DFT results

- tetragonal CaGaO4Y (I4mm): DFT (PBEsol) conventional cell volume (Z = 2) 165.5 Å³
- orthorhombic As2B5P3 (Imm2): PET-OMat-S (machine-learned potential) volume of the conventional unit cell 252.3 Å³, number of atoms in the cell 20
- trigonal AsCaMg2P (P3m1): r²SCANh unit cell volume 111.6 Å³, number of atoms in the cell 5
- trigonal Cs2H3Rb (P-3m1): r²SCAN+rVV10 unit cell volume 176.4 Å³, number of atoms in the cell 6